| Crystal | Symmetry | Method | Result |
|---|---|---|---|
| Ta₂N | No. 162 | LAK | unit-cell volume (9 atoms) 123.1 Å³ |
| Mg₈Ru₄AlIn₃ | No. 44 | PET-OMat-S (machine-learned potential) | cell volume 615.4 Å³; number of formula units Z 2 |
| Cd₄TeSe₃ | No. 215 | r2SCAN+rVV10 | volume of the unit cell 239.1 Å³; number of formula units Z 1 |
| full-Heusler Ru₂HfSn | - | r2SCAN | unit cell volume (16 atoms) 262.1 Å³ |
| Ag₃Te | No. 139 | r2SCAN | conventional cell volume (Z = 4) 333.1 Å³ |
| GeSiC2 | P3m1 | MACE-MPA-0 (machine-learned potential) | unit cell volume (8 atoms) 91.64 Å³ |
| RuPd5 | P-62m | N12 | cell volume V 87.46 Å³; number of atoms in the cell 6; volume per atom 14.58 Å³ |
| La2CaSnO6 | R-3 | LDA | conventional cell volume (hexagonal axes) 417.0 Å³; number of formula units Z 3; volume per atom 13.90 Å³ |
| Nb₂Co₅Ir | No. 139 | HSE06 | unit cell volume (16 atoms) 194.5 Å³; volume per atom 12.16 Å³ |
| In₃Al₂As₄Sb | No. 1 | PBEsol | unit cell volume 271.6 Å³; number of formula units Z 1 |
| NiF₂ | No. 162 | r2SCAN+rVV10 | cell volume V (Z = 3) 95.76 Å³ |
| perovskite BaSnO₃ | - | MS2 | cell volume V 70.43 Å³; number of atoms in the cell 5 |